Computed values

When GaRh3Se5 (Pmn2_1, orthorhombic) is calculated with r2SCAN+rVV10, the density is 7.72 g cm⁻³, the decomposition energy (negative if stable) is 13 meV atom⁻¹ and the cohesive energy per atom is 4.34 eV/atom.
When NaNi3O6 (C2/m, monoclinic) is calculated with r2SCAN+rVV10, the density is 4.36 g cm⁻³, the decomposition energy (negative if stable) is -8 meV atom⁻¹ and the cohesive energy per atom is 4.50 eV/atom.
When NaGaH8 (C222_1, orthorhombic) is calculated with r²SCAN, the density is 1.18 g cm⁻³ and the cohesive energy per atom is 2.33 eV/atom.
When Y2Pd6B (Fm-3m, cubic) is calculated with r²SCAN, the density is 9.43 g cm⁻³, the decomposition energy (negative if stable) is 5 meV atom⁻¹, the cohesive energy per atom is 5.18 eV/atom and the D(EF) is 1.07 per eV per atom.
We ran PBE on rubidium hexafluoroantimonate (Cmcm, orthorhombic) and found that its density is 2.17 g cm⁻³, its decomposition energy (negative if stable) is 12 meV atom⁻¹ and its cohesive energy per atom is 3.84 eV/atom.
When Cu2Al (R3m) is calculated with r2SCAN+D4, the density is 6.85 g cm⁻³, the decomposition energy (negative if stable) is 146 meV atom⁻¹ and the D(EF) is 0.29 per eV per atom.
When wurtzite beryllium oxide is calculated with r2SCAN+rVV10, the density is 3.05 g cm⁻³, the decomposition energy (negative if stable) is -2991 meV atom⁻¹ and the cohesive energy per atom is 6.39 eV/atom. In experiments on it, the density is 3.01 g/cm³ (α) and the cohesive energy is 282.8 kcal/mol.
We ran r²SCAN on RbLu2F7 (I-4m2, tetragonal) and found that its density is 5.30 g cm⁻³, its decomposition energy (negative if stable) is 91 meV atom⁻¹ and its cohesive energy per atom is 5.62 eV/atom.
When sodium dithionate (P321, trigonal) is calculated with r²SCAN, the density is 2.47 g cm⁻³, the decomposition energy (negative if stable) is 26 meV atom⁻¹ and the cohesive energy per atom is 4.23 eV/atom.
When samarium nitride (P6_3mc, hexagonal) is calculated with PBE, the density is 7.16 g cm⁻³ and the decomposition energy (negative if stable) is 63 meV atom⁻¹. Experimentally, SmN (Fm-3m) has a density of 8.5 g/cm³.
We ran r2SCAN+rVV10 on PbHClF2 (P21/m) and found that its density is 6.17 g cm⁻³, its decomposition energy (negative if stable) is 2 meV atom⁻¹ and its cohesive energy per atom is 3.63 eV/atom.
When Sc3B2NS (R3m, rhombohedral) is calculated with r²SCAN, the density is 3.86 g cm⁻³, the decomposition energy (negative if stable) is 60 meV atom⁻¹, the cohesive energy per atom is 6.16 eV/atom and the D(EF) is 0.26 per eV per atom.